First-principles data

Crystal, Space group, Functional, Magnetic moment [μB/atom]
trigonal ZrTiGeO6, #149, r²SCAN, 0.00
CsLuO2, R3m, r²SCAN, 0.00
hexagonal NbSbS2, #187, vdW-DF-cx, 0.00
rhombohedral TiBiFe2O6, #146, PBE+U, 0.10
orthorhombic BaCo2O3, #36, r²SCAN+U+rVV10, 0.00
orthorhombic CsMn2PO, #63, r²SCAN+rVV10, 0.00
cubic Rb2IrInH6, #225, r²SCAN+rVV10, 0.00
YHg, Pm-3m, r²SCAN, 0.00